Computed values

Formula & Space group & Functional & Volume-normalized absorption cross section of a small nanosphere in water (400–700 nm) [μm²/μm³] & Volume-normalized absorption cross section of a small nanosphere in water (700–1350 nm) [μm²/μm³] \\
\hline
intermetallic Li2HfPd2 & I4/mmm & r2SCAN & 27 & 6.6 \\
La8PdAg2 & C2/m & r2SCAN & 20 & 3.8 \\
intermetallic Sc3NiRh2 & P4/mmm & r2SCAN & 22 & 6.4 \\
intermetallic Mg7Zn2Ga2 & C2/m & r2SCAN & 6.5 & 1.7 \\